Computed values

LDA run on rock-salt ScSe (Fm-3m), +2% biaxial strain in the (001) plane, other dimensions held finished: frequency of the lowest Γ-point optical mode (negative values denote imaginary frequencies) = 224.4 cm⁻¹
r2SCAN+D3(BJ) run on Mg2Cd4SeTe5 (Pmm2) finished: calculated width of the largest electronic gap close to E_F = 1.577 eV, calculated energy gap between occupied and unoccupied states = 1.577 eV
r2SCAN run on δ-Gd6UO12 finished: energy above hull (E_hull) = 0.0 meV/atom, cohesive energy (E_coh) = 7.08 eV per atom, crystal density = 8.17 g/cm^3, ΔH_f (incl. SOC) = -3.744 eV per atom
PBEsol run on CsRbBr2F4 (R-3m) finished: elastic stiffness coefficient c13 = 15.68 GPa, elastic stiffness coefficient c33 = 44.37 GPa, elastic stiffness coefficient c44 = 9.90 GPa, VRH Poisson's ratio = 0.355, polycrystalline longitudinal sound velocity = 2.477 km/s, speed of sound (shear waves, polycrystal) = 1.173 km/s
r2SCAN+rVV10 run on (NO2)TaF6 (Cmmm) finished: splitting of the top two valence bands = 0.00 eV
r2SCAN+rVV10 run on Fd-3m Gd2Sn2O7 (110)/Pca21 ZrO2 (110) junction finished: work per unit area to separate the interface into two free surfaces = 1.88 J/m^2, shortest nearest-neighbour distance across the interface = 1.98 Å, interface dipole potential step ΔV = -0.347 eV
r2SCAN+rVV10 shifted to the HSE06 gap run on Rb2Ag2NpSe4 (C2/m) finished: refractive index n for 589 nm light polarised almost normal to the a–b plane = 2.51, index of refraction at 9° to the b-axis for a wavelength of 589 nm = 2.85, real part of the refractive index at 589 nm with the electric field 9° off the a axis = 3.05
r2SCAN run on mitrofanovite Pt3Te4 (R-3m), Cd substituting for Pt (next to 3 Pt and 3 Te), 1 in 12 finished: density of states within about 0.4 eV of the Fermi energy = 0.326 states/eV per atom
r2SCAN run on SrZnSi2 (Cmcm) finished: real part of the dielectric function at 633 nm = 1.6, imaginary dielectric function ε_2(633 nm) = 14
r2SCAN run on DyTiO3Cl (C2/m), at 300 K finished: κ_L along a in a single 100 nm grain = 2.7 W/m·K, lattice thermal conductivity κ_L of an individual 100 nm crystallite along the b axis = 4.6 W/m·K, lattice contribution to the thermal conductivity along c within one grain of size 100 nm = 1.6 W/m·K
HSE06 run on Cs3YBi2S6 (C2/m) finished: calculated band gap = 2.67 eV
r2SCAN run on Ti3ON3 (I-43m) finished: bulk modulus K = 176 GPa
HSE06 run on β-La2WO6 (P212121) finished: calculated band gap = 4.77 eV
r2SCAN run on MoNiPt6 (P4/mmm) finished: site-resolved magnetic moment (Mo) = 0.35 μB
r2SCAN+rVV10 run on BaAg2Se2 (I41/amd) finished: volume = 28.8 Å³ per atom
r2SCAN run on Cs2TcF6 (P-3m1) finished: shear elastic modulus = 12.2 GPa, Young's modulus E = 31.6 GPa, ν = 0.29, crystal density = 4.68 g/cm^3, modulus of hydrostatic compression = 24.9 GPa, elastic anisotropy (universal index) = 0.43
r2SCAN+U run on Ca2ZrWO6 (P21/c) finished: energy above hull (E_hull) = 57 meV/atom, crystal density = 5.99 g/cm^3
r2SCAN run on BaRhIrGe2 (I-4m2) finished: real part of the dielectric function at 633 nm = 0.69, imaginary dielectric function ε_2(633 nm) = 14
r2SCAN+rVV10 run on P63/mmc Ti2AlN (0001)/R-3m B6O (10-11) junction finished: shortest nearest-neighbour distance across the interface = 2.28 Å, interface dipole potential step ΔV = 0.70 eV
r2SCAN run on Cs2Rb6KF (P1) finished: formation energy from the elements = -0.53 eV per atom
HSEsol run on cubic Laves phase GdAl2 finished: spin moment at the Gd site = 7.25 μB
r2SCAN run on LaIrAl2 (Cmcm) finished: imaginary part of the dielectric constant due to interband transitions at 0.5 eV = 55, imaginary part of the dielectric constant due to interband transitions at 0.75 eV = 38, imaginary part of the dielectric constant due to interband transitions at 1 eV = 29, imaginary part of the dielectric constant due to interband transitions at 1.25 eV = 25, imaginary part of the dielectric constant due to interband transitions at 1.5 eV = 23, imaginary part of the dielectric constant due to interband transitions at 2 eV = 16
SCAN run on NiAlSb (F-43m) finished: formation energy from the elements = -0.42 eV per atom
HSE06 run on GaCrTaO6 (P42nm) finished: calculated E_g (direct) = 1.82 eV, calculated band gap with SOC = 1.82 eV